Simulation summary

| compound | symmetry | functional | remark | result |
|---|---|---|---|---|
| NbRuSi | P-6m2 | rev-vdW-DF2 | - | cell volume V 44.99 Å³; number of atoms in the cell 3 |
| calcite calcium carbonate | - | r2SCAN meta-GGA | - | cell volume (hexagonal axes, Z = 6) 370.3 Å³ |
| Li4Cl3Br | R-3m | MACE-MPA-0 (machine-learned potential) | - | cell volume V (hexagonal axes) 437.5 Å³; number of atoms in the cell 24 |
| Ti2IrN | R-3m | r2SCAN meta-GGA | - | unit cell volume (hexagonal axes, 12 atoms) 147.9 Å³ |
| Bi4Ta6Nb13O13 | P4mm | r2SCAN meta-GGA | - | conventional cell volume 555.5 Å³; number of atoms in the cell 36; volume per atom 15.43 Å³ |
| iron mononitride | I4/mmm | PET-OMat-S (machine-learned potential) | - | volume of the conventional unit cell 32.84 Å³; number of formula units Z 2 |
| IrSn2 | Fm-3m | BEEF-vdW | - | unit cell volume (12 atoms) 270.8 Å³; volume per atom 22.57 Å³ |
| La2ZnHgHf2As6 | Pm | HSE06 hybrid DFT | - | conventional cell volume (12 atoms) 279.7 Å³; volume per atom 23.31 Å³ |
| Ti4Fe4CoIr3In4 | P-43m | SevenNet-0 (machine-learned potential) | - | unit cell volume 240.8 Å³; number of atoms in the cell 16; volume per atom 15.05 Å³ |
| Mn3Fe2Si3 | P63/mcm | r2SCAN meta-GGA | - | cell volume (16 atoms) 194.7 Å³ |
| Fe6GaIn | P4/mmm | HSE06 hybrid DFT | doubtful: it relaxed to a cell whose proportions differ from the given one's by over 8% | volume of the conventional unit cell 110.1 Å³; number of formula units Z 1 |
| InAl3P3N | Pmm2 | rev-vdW-DF2 | - | volume of the conventional unit cell (Z = 1) 150.2 Å³; volume per atom 18.78 Å³ |
| Hg2SeTe | P-4m2 | MACE-MPA-0 (machine-learned potential) | - | unit cell volume 136.2 Å³; number of atoms in the cell 4; volume per atom 34.06 Å³ |
| VAl | Cmmm | DFT (PBEsol) | - | unit-cell volume 55.37 Å³; number of formula units Z 2 |
| cadmium diarsenide | I4122 | PET-OMat-S (machine-learned potential) | - | unit-cell volume (Z = 4) 319.6 Å³ |
| La2PAs | P4/mmm | DFT (PBEsol) | - | volume of the unit cell 110.4 Å³; number of atoms in the cell 4 |
| BaPbZr2O6 | Cm | DFT (PBEsol) | - | unit cell volume (20 atoms) 291.0 Å³ |
| potassium perruthenate | I41/a | r2SCAN meta-GGA | - | volume of the unit cell (24 atoms) 402.0 Å³; volume per atom 16.75 Å³ |
| CsBa6Zr7O21 | P2/m | r2SCAN meta-GGA | - | unit cell volume (Z = 1) 524.3 Å³ |
| Te2Se | C2 | r2SCAN+rVV10 | - | unit cell volume 188.2 Å³; number of formula units Z 2 |
| zinc germanium nitride | P3m1 | DFT-LDA | - | cell volume 44.68 Å³; number of formula units Z 1 |
| Ag2YGaGeO6 | C2 | DFT (PBEsol) | - | unit cell volume 309.0 Å³; number of formula units Z 2; volume per atom 14.05 Å³ |
| Zn2NBr | Pnma | MACE-MPA-0+D3(BJ) (machine-learned potential) | - | unit cell volume 289.0 Å³; number of atoms in the cell 16 |
| La2Pd4In3Si | P-4m2 | HISS | - | conventional cell volume (10 atoms) 218.0 Å³ |
| CsTmCdTe3 | Cmcm | r2SCAN meta-GGA | - | unit cell volume (Z = 4) 905.3 Å³ |
| SrGaTlS4 | P4/nbm | r2SCAN meta-GGA | - | volume of the unit cell 350.9 Å³; number of formula units Z 2; volume per atom 25.06 Å³ |
| NaPd2 | Fd-3m | PET-MAD-S 1.6 (machine-learned potential) | - | conventional cell volume (24 atoms) 424.2 Å³ |
| BaCaSn2O6 | P4/mmm | DFT (PBEsol) | - | conventional cell volume (10 atoms) 134.7 Å³ |
| C20H8O2 | P21/c | r2SCAN+D3(BJ)-ATM | - | volume of the unit cell (60 atoms) 575.1 Å³ |
| CsCl-type LuHg | Pm-3m | PET-OMAD-S (machine-learned potential) | - | cell volume 46.29 Å³; number of atoms in the cell 2 |
| Zr3Si2 | P4/mbm | r2SCAN meta-GGA | - | volume of the unit cell 187.2 Å³; number of atoms in the cell 10; volume per atom 18.72 Å³ |
| Y2ScAlO6 | R-3 | vdW-DF-C09 | - | cell volume V (hexagonal axes) 337.3 Å³; number of atoms in the cell 30 |